Computed values

Fr4CuSi2O7 (P-1); r²SCAN; mean Bader charge (Fr): 0.87 e; mean Bader charge (Cu): 1.05 e; mean Bader charge (Si): 3.29 e; mean Bader charge (O): -1.59 e
MnFe2B4 (Immm); r²SCAN; mean Bader charge (Mn): 0.96 e; mean Bader charge (Fe): 0.55 e; mean Bader charge (B): -0.51 e